First-principles data

Lu4SnSiS2 [I-4m2]
functional: SevenNet-0 (machine-learned potential)
volume of the unit cell (16 atoms): 365.1 Å³
volume per atom: 22.82 Å³

RuAu3P3 [P-1]
functional: r²SCAN+rVV10
volume of the unit cell (56 atoms): 921.2 Å³